Computed values

- orthorhombic PaAg2F8 (No. 42): DFT (r2SCAN) net spin magnetic moment including spin–orbit interaction 0.98 μB per formula unit
- Ba4BiSe2 (I41/amd): r2SCAN+rVV10 net spin magnetic moment including spin–orbit interaction 0.94 μB per formula unit